TlW$_3$Re$_3$Se$_8$ (thallium tungsten rhenium selenide) (space group R3)
functional: HSE06 hybrid DFT
net magnetic moment: 0.00 μB per atom

Rb5BrCl4 (space group C2/m)
functional: HSE06 hybrid DFT
calculated band gap: 5.86 eV

Al$_{0.892}$Ga$_{0.108}$P (space group F-43m), random solid solution
functional: HSE06 hybrid DFT
calculated band gap with spin-orbit coupling: 2.26 eV
calculated gap bowing: 0.07 eV

intermetallic IrAuZn$_2$ (space group P4/mmm)
functional: r2SCAN meta-GGA
electrons per atom (filled shells, Ir 5d): 8.5
band centre from the Fermi level (filled shells, Ir 5d): -2.73 eV
electrons per atom (filled shells, Au 5d): 9.8
band centre from the Fermi level (filled shells, Au 5d): -5.31 eV
electrons per atom (filled shells, Zn 3d): 10
band centre from the Fermi level (filled shells, Zn 3d): -7.56 eV

cubic Cs2KRhH6 (cesium potassium rhodium hydride) (space group Fm-3m)
functional: HSE06 hybrid DFT
calculated band gap: 4.09 eV

Ga$_2$CS (space group I-42d)
functional: GGA-PBEsol
static dielectric constant: 12.9

intermetallic Hf$_4$Fe$_3$Pt (space group Pmmm), in the ferromagnetic phase
functional: r2SCAN meta-GGA
lattice constant a: 3.203 Å
lattice constant b: 4.537 Å
lattice constant c: 8.953 Å
density: 13.74 g/cm³
mean distance to the nearest neighbour: 2.715 Å

YNi4P2 (space group P42/mnm)
functional: r2SCAN meta-GGA
resistivity at 300 K: 49.0 μΩ cm

In$_3$CrZr$_3$S$_8$ (indium chromium zirconium sulfide) (space group P2$_1$/m)
functional: r2SCAN meta-GGA
largest spin moment within a sphere: 2.73 μB

Cu$_2$MgGeTe$_3$S (space group Cm)
functional: r2SCAN+rVV10
formation energy: -0.39 eV per atom

intermetallic ScPd$_2$Ga$_2$ (space group Pmmn)
functional: r2SCAN meta-GGA
wavelength (dip in reflectance): 430 nm
reflectance (dip in reflectance): 41 %

YAlSiTe (space group P-3m1)
functional: r2SCAN+rVV10
net magnetic moment: 0.00 μB per atom

intermetallic ReMo$_2$Mn (space group F-43m)
functional: GGA-PBEsol
remark: not the ground state
net magnetic moment: 0.50 μB per atom

Cu$_{19}$Ge$_{16}$ (copper germanide) (space group P1)
functional: r2SCAN meta-GGA
mean Bader charge (Cu): -0.03 e
mean Bader charge (Ge): 0.04 e

Sn$_3$Ge$_7$ (tin germanide) (space group R3m)
functional: r2SCAN+rVV10
density of states within about 0.2 eV of the Fermi level: 0.087 states/eV per atom

Rb$_2$TlAcF$_8$ (rubidium thallium actinium fluoride) (space group P2/m)
functional: r2SCAN meta-GGA
electron mass (along a): 0.79 m_e
electron mass (along b): 1.3 m_e
electron mass (normal to the ab plane): 1.6 m_e

YW$_3$B$_4$ (yttrium tungsten boride) (space group Pmm2)
functional: r2SCAN meta-GGA
resistivity times mean free path along worst axis: 30.7 ×10⁻¹⁶ Ω m²

Pt$_2$SeS (space group P-4m2), calculated at 300 K
functional: r2SCAN meta-GGA
median free path (heat carriers): 220 nm
median speed (heat carriers): 2.4 km/s
median lifetime (heat carriers): 82 ps

AgZn$_2$GaSe$_4$ (silver zinc gallium selenide) (space group I-42m)
functional: r2SCAN+rVV10
lattice thermal conductivity along a at 300 K by the Boltzmann equation in r2SCAN: 3.14 W/(m K)
lattice thermal conductivity along b at 300 K by the Boltzmann equation in r2SCAN: 3.14 W/(m K)
lattice thermal conductivity along c at 300 K by the Boltzmann equation in r2SCAN: 2.86 W/(m K)
free path beyond which half of the heat is carried at 300 K by the Boltzmann equation in r2SCAN: 58.9 nm
mean lattice thermal conductivity with one isotope of each element at 300 K by the Boltzmann equation in r2SCAN: 3.08 W/(m K)
share of the heat-carrying phonons' scattering that is by four-phonon collisions at 300 K by the Boltzmann equation in r2SCAN: 21.1 %

Ba2SrUO6 (space group R-3)
functional: r2SCAN meta-GGA
energy above hull: 7 meV/atom
cohesive energy: 6.18 eV/atom
density: 6.63 g/cm³
formation energy with spin-orbit coupling: -3.366 eV/atom
experiment: Ba2SrUO6 (perovskite type): formation enthalpy = -3257.3 kJ/mol (298.15 K, solution calorimetry)

KCdGeP$_2$ (space group P-1)
functional: r2SCAN+rVV10 shifted to the HSE06 gap
refractive index at long wavelengths: 2.89
electronic permittivity: 8.38
refractive index at 589 nm: 3.38
birefringence at long wavelengths: 0.294
birefringence at 589 nm: 0.502
onset of direct absorption at 1 per μm: 2.00 eV

ScMg4Au5 (space group P4/mmm)
functional: r2SCAN meta-GGA
reflectance (450 nm): 73 %
reflectance (550 nm): 76 %
reflectance (633 nm): 79 %
reflectance (650 nm): 79 %

SrIn (space group Fdd2)
functional: HSE06 with spin–orbit coupling
undoped Seebeck coefficient (c, 300 K): 29 μV/K
undoped Seebeck coefficient (c, 600 K): 20 μV/K
undoped Seebeck coefficient (c, 900 K): 5 μV/K

I4/mcm Nb5Si3(100) on I4/mmm Ba4As2O(001)
functional: r2SCAN+rVV10
shortest distance across: 2.67 Å
interface dipole: 1.68 eV